| Crystal | Symmetry | System | Method | Result | experiment |
|---|---|---|---|---|---|
| Bi-I | - | +3% uniaxial strain along [1-100], other dimensions held | LDA | min. optical phonon freq. at Γ (imag. as negative) 54.73 1/cm | - |
| orthorhombic PbSe | Cmcm, No. 63 | - | r2SCAN+rVV10 | in-plane m_e* 0.43 m_0; electron DOS mass m_de 1.0 m_0; 300 K effective density of conduction-band states N_C 2.5e+19 per cm³; ΔE to next CB 0.42 eV; effective mass of holes 0.23 m_0; in-plane effective mass of holes 0.16 m_0 | PbSe (halite, Fm-3m): hole mass = 0.34 m_e |